Simulation summary

compound  symmetry  method  remark  result
In3Sc2Mg  No. 10  r²SCAN  -  unit cell volume 133.4 Å³; number of atoms in the cell 6
MnO (manganese(II) oxide)  No. 131  SevenNet-0 (machine-learned potential)  not the ground state  unit cell volume (4 atoms) 54.17 Å³; volume per atom 13.54 Å³
Gd2O6Se  No. 121  r²SCAN  -  volume of the conventional unit cell (18 atoms) 252.2 Å³
Na4NCl  P-6m2  PBE  -  unit cell volume (Z = 1) 131.1 Å³
VTi2CaNaSiO10  No. 1  r2SCANh  -  unit cell volume 189.8 Å³; number of formula units Z 1
PtIrLa  No. 187  r²SCAN  -  conventional cell volume 67.65 Å³; number of formula units Z 1
CrPSe3  No. 11  r2SCAN+rVV10  -  unit-cell volume 447.4 Å³; number of atoms in the cell 20
Pd2PtAu  P4/mmm  r2SCAN+rVV10  -  unit cell volume (4 atoms) 62.03 Å³